Calculated properties

* Sn2CdS3 (I4/mmm): SCAN+rVV10 formation energy from the elements -0.52 eV atom⁻¹